{"formula": "CaCl2", "sg": "Fm-3m", "xc": "mBEEF", "unit cell volume [Å³]": 310.3, "number of formula units Z": 4}
{"formula": "CuAlSTe", "sg": "I2₁2₁2₁", "xc": "PBEsol", "cell volume V [Å³]": 354.0, "number of formula units Z": 4}
{"formula": "CsSr₂ReO₆", "sg": "P4/n", "xc": "r2SCAN", "volume of the conventional unit cell (Z = 2) [Å³]": 313.4}
{"formula": "Li₂IrSb", "sg": "F-43m", "xc": "SevenNet-0 (machine-learned potential)", "cell volume V [Å³]": 246.5, "number of formula units Z": 4, "volume per atom [Å³]": 15.41}
{"formula": "BaCr₂H₆", "sg": "Cmmm", "xc": "r2SCAN", "cell volume V [Å³]": 211.9, "number of formula units Z": 2}
{"formula": "Hf₃Ru₂Cu", "sg": "P4/mmm", "xc": "r2SCAN+rVV10", "unit-cell volume [Å³]": 99.97, "number of atoms in the cell": 6, "volume per atom [Å³]": 16.66}
{"formula": "Li₂AuBi", "sg": "F-43m", "xc": "r2SCAN", "unit-cell volume (16 atoms) [Å³]": 305.2}
{"formula": "MnSc₂S₂Se₂", "sg": "P1", "xc": "r2SCAN+rVV10", "unit-cell volume (Z = 1) [Å³]": 185.2}
{"formula": "Fe₆MnPdB₄", "sg": "Amm2", "xc": "r2SCAN+rVV10", "unit-cell volume (24 atoms) [Å³]": 229.4, "volume per atom [Å³]": 9.558}
{"formula": "PrNiRhAs₂", "sg": "P4/nmm", "xc": "r2SCAN", "unit cell volume [Å³]": 173.7, "number of formula units Z": 2}
{"formula": "alpha-iron orthosilicate", "xc": "r2SCAN+U", "unit cell volume [Å³]": 309.7, "number of formula units Z": 4}
{"formula": "Cd3F2Br2Cl2", "sg": "Fmmm", "xc": "PBE+D3", "unit cell volume (Z = 4) [Å³]": 1047}
{"formula": "PbZn₂SeTe₂", "sg": "P3m1", "xc": "SevenNet-0 (machine-learned potential)", "unit cell volume [Å³]": 191.2, "number of formula units Z": 1}
{"formula": "ZrVSi₄", "sg": "F222", "xc": "PBEsol", "volume of the unit cell (Z = 4) [Å³]": 344.9}
{"formula": "Cu2S", "sg": "Cmcm", "xc": "HSE06", "cell volume (Z = 4) [Å³]": 206.0, "volume per atom [Å³]": 17.17}
{"formula": "InGaSe₂Te", "sg": "R3m", "xc": "LDA", "unit cell volume (hexagonal axes, 15 atoms) [Å³]": 358.3}